Crystal; Space group; System; Functional; Remark; Result
Ge2 Mn1 Pd3; Pnma; -; DFT (r2SCAN); -; "modulus of rigidity 50.0 GPa; Young's modulus E 134 GPa; Poisson's ratio 0.34; ρ 9.55 g/cm³; bulk modulus B 138 GPa; universal anisotropy 0.92"
Cl6 In1 K2 Na3; C2/m; -; r2SCAN+rVV10; -; cell volume per atom 25.9 Å^3/atom
F-43m CdS(110) on P-3m1 HfSe2(0001); -; -; r2SCAN+rVV10 with HSE06 band edges; -; "valence band step from HfSe2 to CdS -0.74 eV; conduction band step from HfSe2 to CdS 0.38 eV"
O9 P2 Ti2; C2/m; at 300 kelvin; DFT (r2SCAN); -; "lattice contribution to the thermal conductivity 4.9 W m-1 K-1; lattice contribution to thermal conductivity in the isotopically pure limit 5.0 W m-1 K-1; lattice contribution to the thermal conductivity with 100 nm grains 3.9 W m-1 K-1; thermal diffusivity of the lattice 2.1 mm²/s; heat capacity at constant volume (Cv) 2.34 MJ/(m³ K); heat-capacity-weighted anharmonic phonon linewidth as a percentage of frequency 2.2"
Al2 Ir2 Mn1 Pd1 Ti2; P-4m2; -; DFT (r2SCAN); -; bulk modulus B 219 GPa
Ge1 La2 Ni4 Sb3; P-4m2; -; DFT (r2SCAN); -; cell volume per atom 19.4 Å^3/atom
Ca1 S4 Y2; Pnma; -; DFT (r2SCAN); -; "Ca RMS displacement per axis at 298 K 0.103 Å; Y RMS displacement per axis at 298 K 0.087 Å; S RMS displacement per axis at 298 K 0.090 Å"
Ba3 In1 O1; Pm-3m; -; r2SCAN+rVV10; -; "C_abs/V of a small sphere in water (400–700 nm) 28 μm²/μm³; C_abs/V of a small sphere in water (700–1350 nm) 12 μm²/μm³"
Hg1 Te3 Zn2; Imm2; -; AM05; -; "hole effective mass (harmonic mean over directions) 0.120 mₑ; isotropic shear modulus μ (Hill approximation) 17.97 GPa; isotropic Young's modulus in the Voigt–Reuss–Hill (VRH) scheme 46.99 GPa; polycrystalline Poisson's ratio ν (Hill average) 0.307; longitudinal sound velocity vl (polycrystalline) 3.205 km s⁻¹"
Au4 Ca3 Sb2; C2/m; -; DFT (r2SCAN); -; density of states at the Fermi energy 0.23 per eV per atom
Mg1 Sm1 Tl1; P-62m; -; r2SCAN+SOC; The undoped crystal's own electrons and holes change the coefficient by 10 μV/K or more up to 10²⁰ per cm³ at 300 K, up to 10²⁰ at 600 K and up to 10²¹ at 900 K, and the second set's often at heavier doping and lower temperature too. Those values, of which some even have their sign reversed, hang on the overlap, and on giving electrons and holes the same relaxation time. r2SCAN can close a real gap. In the DFT code and without spin-orbit coupling, HSE06 gives these bands no gap; "intrinsic Saa(300 K) -19 μV K⁻¹; intrinsic Saa(600 K) -34 μV K⁻¹; intrinsic Saa(900 K) -43 μV K⁻¹; undoped thermopower at 300 K with ∇T along c -54 μV K⁻¹; undoped thermopower at 600 K with ∇T along c -37 μV K⁻¹; undoped thermopower at 900 K with ∇T along c -7 μV K⁻¹"
VPd3; Pm-3m; +2.4% biaxial strain in the (111) plane, other dimensions held; PBEsol+DMFT; not the ground state; "maximum dynamically screened moment of a d shell in the paramagnetic state 1.883 μB; largest instantaneous d-electron local moment 2.529 μB; m*/m_band 2.785"
Cl6 Cs1 Mg1 Mo1; P312; -; r2SCAN+U+rVV10; -; Curie–Weiss θ -1.5 K
trirutile Li2TiF6; -; electrons as charge carriers; r2SCAN+SOC; The electrons are so heavy that they may hop rather than move in bands, which the calculation assumes; "Seebeck coefficient at 900 K and a carrier concentration of 1e+18 cm⁻³ -945 μV K⁻¹; Seebeck coefficient at 900 K and a carrier concentration of 1e+19 cm⁻³ -746 μV K⁻¹; Seebeck coefficient at 900 K and a carrier concentration of 1e+20 cm⁻³ -548 μV K⁻¹; Seebeck coefficient at 900 K and a carrier concentration of 1e+21 cm⁻³ -349 μV K⁻¹"
Bi1 O6 Sc1 Te1; P-31c; -; DFT (r2SCAN); without LO-TO splitting; maximum zone-center phonon frequency (no LO-TO splitting) 703 1/cm
Na2PaSnTe4; P2/m; -; r2SCAN+rVV10; -; cell volume per atom 32.1 Å^3/atom